{"compound": "monoclinic InB3O6", "space_group": "C2, #5", "method": "DFT (r2SCAN)", "heat of formation [eV/atom]": -2.37}
{"compound": "hexagonal BaMo3Te3", "space_group": "P6_3/m, #176", "method": "r2SCAN+D3(BJ)", "heat of formation [eV/atom]": -0.72}
{"compound": "tetragonal K7O2Br3", "space_group": "I4/mmm, #139", "method": "r2SCAN+rVV10", "heat of formation [eV/atom]": -1.60}
{"compound": "monoclinic CrVSe5", "space_group": "P2_1/m, #11", "method": "r2SCAN+rVV10", "heat of formation [eV/atom]": -0.64}
{"compound": "monoclinic Li3ErY2Se6", "space_group": "C2/m, #12", "method": "DFT (r2SCAN)", "heat of formation [eV/atom]": -1.96}
{"compound": "monoclinic CuFeI2Cl2", "space_group": "C2, #5", "method": "r2SCAN+U+rVV10", "heat of formation [eV/atom]": -0.56}
{"compound": "orthorhombic Ba2LaNi3O7", "space_group": "Pmmm, #47", "method": "DFT (r2SCAN)", "heat of formation [eV/atom]": -2.17}
{"compound": "Mg2HfRh3", "space_group": "P-3m1", "method": "DFT (r2SCAN)", "heat of formation [eV/atom]": -0.81}
{"compound": "tetragonal Ca2Ni4RhGe3", "space_group": "P-4m2, #115", "method": "DFT (r2SCAN)", "heat of formation [eV/atom]": -0.46}
{"compound": "triclinic C10H12CuN4O6S2", "space_group": "P-1, #2", "method": "r2SCAN+rVV10", "heat of formation [eV/atom]": -0.40}
{"compound": "Al(NH3)2Br3", "space_group": "C2/m", "method": "r2SCAN+rVV10", "heat of formation [eV/atom]": -0.80}
{"compound": "trigonal Si2OS3", "space_group": "P-31m, #162", "method": "HSE06+D3", "heat of formation [eV/atom]": -1.24}